PBEsol+DMFT run on trigonal VWAl in P3m1 finished: electronic heat capacity coefficient = 2.835 mJ/(mol K²)
PBEsol+DMFT run on orthorhombic Ni₂Te in Cmcm finished: electronic heat capacity coefficient = 12.498 mJ/(mol K²)
PBEsol+DMFT run on orthorhombic Y₂RuNiZn in Imm2 finished: electronic heat capacity coefficient = 9.165 mJ/(mol K²)
PBEsol+DMFT run on orthorhombic NiAg₈In₅ in Amm2 finished: electronic heat capacity coefficient = 13.71 mJ/(mol K²)
PBEsol+DMFT run on monoclinic CoNi₂Si₃P₆ in C2 finished: electronic heat capacity coefficient = 19.44 mJ/(mol K²)
PBEsol+DMFT run on NbCo5 in P-62m, on the lattice of MnCo5 finished: electronic heat capacity coefficient = 36.726 mJ/(mol K²)
PBEsol+DMFT run on tetragonal TiFe₃Al₂ in P4/mmm, (001)-plane biaxial strain: -3.6%, cell clamped out of plane finished: electronic heat capacity coefficient = 26.160 mJ/(mol K²)
PBEsol+DMFT run on tetragonal Co₈Si (110) surface in I4/mmm, 5.2-Å-thick slab finished: electronic heat capacity coefficient = 266.67 mJ/(mol K²)
PBEsol+DMFT run on Sr2CoAuN in P4/mmm finished: electronic heat capacity coefficient = 15.555 mJ/(mol K²)
PBEsol+DMFT run on tetragonal PdNi₂Ga in P4/mmm, biaxially strained by +0.8% in the (110) plane finished: electronic heat capacity coefficient = 26.560 mJ/(mol K²)
PBEsol+DMFT run on hexagonal CrV₂WN₄ in P-6m2, P-6m2 site ordering, fraction of unlike pairs = 18% finished: electronic heat capacity coefficient = 16.840 mJ/(mol K²)
PBEsol+DMFT run on trigonal CoCuIn₃ (11-20) surface in P3m1, 4.4-Å-thick slab finished: electronic heat capacity coefficient = 12.805 mJ/(mol K²)
PBEsol+DMFT run on orthorhombic SnMoS₄ in Amm2 finished: electronic heat capacity coefficient = 5.256 mJ/(mol K²)
PBEsol+DMFT run on tetragonal LaCoSb₂ in P4/nmm finished: electronic heat capacity coefficient = 22.624 mJ/(mol K²)
PBEsol+DMFT run on V2CS in R-3m, (11-20) surface, 4.6 Å film finished: electronic heat capacity coefficient = 9.628 mJ/(mol K²)
PBEsol+DMFT run on Ni6InGaN in F-43m finished: electronic heat capacity coefficient = 13.545 mJ/(mol K²)